According to r2SCAN meta-GGA, the (111) surface of Fe2MoAl [Fm-3m] (ending in Fe over Mo) has a work function of 4.20 eV.

According to r2SCAN meta-GGA, the orthorhombic Y-Pd-Cu compound YPdCu (130) surface [Cmcm, orthorhombic] has a work function of 3.44 eV.

At the r2SCAN meta-GGA level, the tetragonal Zr-V-Sn compound ZrVSn (112) surface [I4/mmm, tetragonal] shows a work function of 4.32 eV.

According to r2SCAN meta-GGA, the orthorhombic cerium ytterbium sulfide CeYbS₃ (001) surface [Cmcm, orthorhombic] (outermost layer CeS, subsurface S) has a work function of 3.95 eV.

According to r2SCAN+rVV10, the rhombohedral HgGa₄Sb₄Te (0001) surface [R3m, rhombohedral] (outermost layer half a layer of Hg, subsurface Te) has a work function of 4.69 eV.

At the r2SCAN meta-GGA level, the (100) surface of Y7Pt2Se2 [Imm2] (ending in Y7Pt2Se2 over Y7Pt2Se2) shows a work function of 3.09 eV.

According to r2SCAN meta-GGA, the (100) surface of Ca2Pd2Si [Fdd2] (ending in Ca over Pd) has a work function of 3.12 eV.

According to r2SCAN meta-GGA, the (101) surface of LaPd4Pt2 [I4/mmm] (ending in 2 Pd over Pt) has a work function of 4.77 eV.

According to r2SCAN+rVV10, the (010) surface of Ag2HgSnSe2S2 [Fmm2] (ending in Ag2Se2 over HgSnS2) has a work function of 5.73 eV.

According to r2SCAN meta-GGA, the monoclinic Ta-Mo compound Ta₇Mo (010) surface [C2/m, monoclinic] (outermost layer Ta₇Mo, subsurface Ta₇Mo) has a work function of 4.80 eV.

According to r2SCAN meta-GGA, the tetragonal praseodymium manganese silicide PrMn₂Si₂ (001) surface [I4/mmm, tetragonal] has a work function of 2.41 eV.

According to r2SCAN+rVV10, the orthorhombic La₅Si₂P₂ (100) surface [Cmce, orthorhombic] (outermost layer P, subsurface 2 La) has a work function of 3.30 eV.

At the r2SCAN meta-GGA level, the tetragonal Sc-Fe-Co-Pt compound ScFe₂Co₄Pt₉ (114) surface [P4/mmm, tetragonal] shows a work function of 4.91 eV.

At the r2SCAN meta-GGA level, the tetragonal La-Ni-Pt-Ga compound LaNiPtGa₂ (100) surface [P4/nmm, tetragonal] (outermost layer LaNiPtGa₂, subsurface LaNiPtGa₂) shows a work function of 3.97 eV.

According to r2SCAN meta-GGA, the (10-11) surface of CoNi7 [P-6m2] (ending in 2 Ni over 2 Ni and CoNi) has a work function of 4.53 eV.

According to r2SCAN+rVV10, the rhombohedral RbSc₇Ta₂B₁₆O₂ (0001) surface [R-3m, rhombohedral] has a work function of 2.73 eV.

At the r2SCAN meta-GGA level, the hollandite-type KCr₄O₈ (001) surface (outermost layer KCr₄O₈, subsurface KCr₄O₈) shows a work function of 5.27 eV.

At the r2SCAN+rVV10 level, the rhombohedral Sc-Mg-Au compound Sc₃MgAu₄ (11-20) surface [R-3m, rhombohedral] shows a work function of 3.86 eV.

According to GGA-PBEsol, the tetragonal lanthanum yttrium selenide La₄YSe₅ (110) surface [I4/mmm, tetragonal] (6.0 Å thick) has a work function of 2.79 eV.

According to GGA-PBEsol, the orthorhombic V-W compound VW (021) surface [Cmmm, orthorhombic] has a work function of 3.85 eV.

According to r2SCAN meta-GGA, the monoclinic barium bismuth copper sulfide Ba₂BiCu₂S₅ (001) surface [C2/m, monoclinic] (outermost layer S, subsurface Bi) has a work function of 5.48 eV.

At the r2SCAN meta-GGA level, the tetragonal Ta-W-Mn compound Ta₄WMn (110) surface [P4/mmm, tetragonal] (outermost layer Ta₄WMn, subsurface Ta₄WMn) shows a work function of 4.68 eV.

At the rev-vdW-DF2 level, the orthorhombic copper molybdenum oxide CuMoO₄ (110) surface [Cmcm, orthorhombic] (9.6 Å thick) shows a work function of 5.20 eV.

At the r2SCAN+rVV10 level, the Nb₂CCl₂ MXene (0001) surface [P-3m1, trigonal] shows a work function of 4.28 eV.